Computed values

| formula | space group | method | interband ε2 (3 eV) | interband ε2 (5 eV) |
|---|---|---|---|---|
| Mg2Ni3Si5 | Cmc21 | DFT (r2SCAN) | 21 | 10 |
| Zr6NiAu2 | P-62m, #189 | DFT (r2SCAN) | 12 | 7.5 |